Computed values

At the DFT-r2SCAN level, Ru2AuGa3 (space group P4/mmm) shows a states at Fermi level with spin-orbit coupling of 0.26 per eV per atom. At the DFT-HSE06 level, a neutral Nb-on-Zr antisite (site 2 of 2) in Zr2Ti3NbN6 (space group P3m1) (48-atom cell, from the pure elements) (remark: doubtful: it includes the strain energy of another functional's geometry) shows a formation energy of 1.2 eV. According to r²SCAN+U shifted to the HSE06 gap, tetragonal KCrF₃ has an onset of direct absorption at 1 per μm of 3.53 eV, a calculated onset above band gap of 0.03 eV, an onset of direct absorption at 10 per μm of 3.62 eV, a direct absorption at 589 nm of 0.00 per μm and an efficiency of an ideal solar cell 0.5 μm thick by direct absorption of 1.1 %. At the r²SCAN shifted to the HSE06 gap level, MgTiN2 (space group Pnma) shows a refractive index at long wavelengths of 2.64, an electronic permittivity of 6.97, a refractive index at 589 nm of 2.92, a birefringence at long wavelengths of 0.127, a birefringence at 589 nm of 0.254 and an onset of direct absorption at 1 per μm of 2.08 eV. At the DFT-PBEsol level, MnHgCl2 (space group C2/m) (+2.4% biaxial strain in the (010) plane, other dimensions held) (remark: doubtful) shows a calculated band gap of 0.8 eV. At the r²SCAN+U level, CaNi₂O₃(O₂) (space group Pmmn) (at 600 K) shows a lattice thermal conductivity (a) of 5.4 W/(m K), a lattice thermal conductivity (b) of 5.8 W/(m K) and a lattice thermal conductivity (c) of 2.0 W/(m K). At the DFT-r2SCAN level, CaAg₂SnS₄ (space group P4̄2m) shows a calculated band gap of 1.1 eV. At the r²SCAN+rVV10 level, Sn₂TeSe (space group R3m) shows a mean Bader basin volume (Sn) of 27.3 Å³, a mean Bader basin volume (Te) of 39.0 Å³ and a mean Bader basin volume (Se) of 31.3 Å³. At the DFT-r2SCAN level, Mg₂MnWN₄ (space group P1̄) shows a formation energy of -0.8 eV/atom. According to DFT-r2SCAN, the (0 1 0) surface of InIrO₄ (space group P2/c) has a work function of 5.4 eV. At the AFQMC on cohesion (against r²SCAN) level, BeScON (space group Pca21) shows a correction by AFQMC to the cohesive energy of -0.13 eV per atom. According to r²SCAN+rVV10 with HSE06 band edges, interstitial H in CsNaTe (space group P4/nmm) has a transition level above valence band (+1/-1) of 1.48 eV and a transition level below conduction band (+1/-1) of 1.42 eV. At the DFT-r2SCAN level, Ca4Al2Si2O11 (space group C2) shows a nearest neighbours (Si–O) of 1.58 Å, a nearest neighbours (Al–O) of 1.84 Å and a nearest neighbours (Ca–O) of 2.25 Å. According to DFT-r2SCAN, the Ge–Rh antisite pair in Er₄Rh₇Ge₆ (space group Im3̄m) (charge: 0) has an energy to exchange two nearby atoms of 2.30 eV. At the MS2 level, Ag₂ZnSiTe₄ (space group I4̄2m) (remark: doubtful: it includes the strain energy of another functional's geometry) shows a formation energy of -0.1 eV/atom. According to DFT-r2SCAN, Rh₅Al (space group Cmmm) has an interband ε2 (0.5 eV) of 171, an interband ε2 (0.75 eV) of 101, an interband ε2 (1 eV) of 84, an interband ε2 (1.25 eV) of 64, an interband ε2 (1.5 eV) of 48 and an interband ε2 (2 eV) of 32. According to DFT-r2SCAN, YMgInGa (space group Pmmm) has an elastic constant (C11) of 128 GPa, an elastic constant (C12) of 39.4 GPa, an elastic constant (C13) of 40.2 GPa, an elastic constant (C22) of 116 GPa, an elastic constant (C23) of 23.2 GPa and an elastic constant (C33) of 114 GPa. According to r²SCAN+rVV10, a dilute Fe solute in mitrofanovite Pt3Te4 (space group R-3m) (remark: it replaces Pt) has a heat of solution at saturation of 1.23 eV, a change of volume of -0.8 Å³ per solute atom and a solute moment of 3.0 μB. According to r²SCAN+rVV10, CuP₁₅ (space group P1̄) has an energy above hull of 30 meV/atom, a cohesive energy of 3.60 eV/atom and a density of 2.79 g/cm³. According to DFT-r2SCAN, BaPt₃GeSb (space group Cmcm) has a states at Fermi level with spin-orbit coupling of 0.37 per eV per atom. At the DFT-r2SCAN level, Tl₂Ga₂Se₃S (space group Aea2) (elements: metals) shows an energy of the cheapest swap of two unlike atoms of 2.14 eV. According to rVV10, dehydroxylated pyrophyllite (Al₂Si₄O₁₁) has a lowest optical phonon at the zone centre (negative if imaginary) of 72.25 cm⁻¹. At the r²SCAN+D3(BJ) level, CsRbNa₂ZrTiO₆ (space group Amm2) (remark: doubtful: it includes the strain energy of another functional's geometry) shows an energy of mixing from CsRbNa2Ti2O6 and CsRbNa2Zr2O6 in the Amm2 structure of 7.497 meV/atom. According to DFT-r2SCAN, TiNbVMo (space group F-43m) has a shear modulus of 58.1 GPa, a Young's modulus of 156 GPa, a Poisson ratio of 0.34, a density of 7.36 g/cm³, a hydrostatic bulk modulus of 165 GPa and a universal anisotropy index of 0.33. According to HSE06+SOC, holes in AgZr2(PO4)3 (space group R-3c) has a highest power factor over relaxation time (300 K) of 10 ×10¹⁰ W/(m K² s), a highest power factor over relaxation time (600 K) of 14 ×10¹⁰ W/(m K² s) and a highest power factor over relaxation time (900 K) of 13 ×10¹⁰ W/(m K² s). At the r²SCAN shifted to the HSE06 gap level, La₂Mo₃O₁₂ (space group P4̄2₁m) shows a refractive index at 589 nm (across c) of 1.90 and a refractive index at 589 nm (along c) of 1.93. According to DFT-r2SCAN, La2Pt4SnSb3 (space group P-4m2) has a mean Bader charge (La) of 1.65 e, a mean Bader charge (Pt) of -1.17 e, a mean Bader charge (Sn) of 0.53 e and a mean Bader charge (Sb) of 0.29 e. According to DFT-HSE06, HgZn₂Se₃ (space group Cc) has a calculated least direct gap of 1.44 eV, a calculated band gap with spin-orbit coupling of 1.31 eV and a calculated least direct gap with spin-orbit coupling of 1.31 eV. According to DFT-r2SCAN, LaNi₄P₃ (space group P4/mmm) has a field gradient Vzz (La) of -1.59 ×10²¹ V/m², a field gradient's asymmetry (La) of 0.00, a quadrupole coupling size (La) of 7.91 MHz, a highest NQR line (La) of 1.70 MHz, a field gradient Vzz (Ni) of -1.60 ×10²¹ V/m² and a field gradient's asymmetry (Ni) of 0.27. At the r²SCAN+rVV10 level, LiSiB₆ (space group Cmce) (gap: HSE06, wavelength: 350, thickness: 500) shows a calculated Kane energy of the transition across the least direct gap of 1.26 eV. According to HSE06+SOC, Zr2TlC (space group P63/mmc) has a undoped Seebeck coefficient (600 K) of 10 μV/K and a undoped Seebeck coefficient (900 K) of 13 μV/K. According to DFT-r2SCAN, a random solid solution of IrAl₀.₇₃₃Sc₀.₂₆₇ (space group Pm3̄m) has a mixing energy of 7.6 meV/atom, an interaction parameter of 0.078 eV per shared site, a density of 13.09 g/cm³ and a volume above Vegard's law of 0.0 %.